r2SCAN predicts that Ba7Bi3O2 (I4/mmm) has a work of adhesion on sapphire(0001) (r2SCAN) of 1.82 J/m².